Sr7CaTi6Ir2O24 in P2 | HSE06 hybrid DFT | conventional cell volume: 471.6 Å³ | number of formula units Z: 1 | volume per atom: 11.79 Å³
CsAcTe2 in P63/mmc | DFT (PBEsol) | conventional cell volume: 354.5 Å³ | number of formula units Z: 2